Simulation summary

According to r²SCAN, monoclinic Cu₃Pd₈ in C2/m has a plasma frequency of 4.04 eV, a rms Fermi velocity of 2.83 ×10⁵ m/s, a resistivity times mean free path of 12.2 ×10⁻¹⁶ Ω m², a lowest plasma frequency of 3.58 eV, a highest plasma frequency of 4.32 eV and a resistivity times mean free path along best axis of 10.6 ×10⁻¹⁶ Ω m². At the PET-OMAD-S (machine-learned potential) level, Li6YLuAs4 in C2/m shows a lowest optical phonon at the zone centre (negative if imaginary) of 81.88 cm⁻¹. At the r²SCAN level, Hf2Ti4N3S3 in C2/c shows a mean Bader charge (Hf) of 1.93 e, a mean Bader charge (Ti) of 1.53 e, a mean Bader charge (N) of -1.96 e and a mean Bader charge (S) of -1.37 e. According to r²SCAN, rhombohedral Li₄PuS₈Sc₃ in R3̄m has a nearest neighbours (Li–S) of 2.60 Å, a nearest neighbours (Sc–S) of 2.60 Å and a nearest neighbours (Pu–S) of 2.73 Å.